In2HfBr2I4 (C2/m), +1.5% biaxial strain in the (100) plane
functional: r²SCAN
strain energy: 1.104 meV/atom
average in-plane stress (tensile positive): 0.312 GPa